Computed values

crystal; symmetry; theory; θD from the mean sound velocity [K]
InLu2N3; P-3m1; GGA-PBEsol; 449.3